Computed values

Cs2ZnVS4 (Fddd) by r2SCAN+rVV10 -> largest spin moment within a sphere 0.88 μB
Cr4SnSe8 (R-3m) by DFT (r2SCAN) -> states at the Fermi level per eV per atom of its element (Cr 3d) 0.27, states at the Fermi level per eV per atom of its element (Sn 5s) 0.18, states at the Fermi level per eV per atom of its element (Sn 5p) 0.041, states at the Fermi level per eV per atom of its element (Se 4p) 0.42